BaAu2Sn2 (space group I4/mmm) / AM05 (remark: doubtful: it relaxed to a cell whose proportions differ from the given one's by over 8%) / lowest optical phonon at the zone centre (negative if imaginary): 43.68 cm⁻¹
CuHg2AlSe4 (space group I-42m) / PBEsol / lowest optical phonon at the zone centre (negative if imaginary): 34.60 cm⁻¹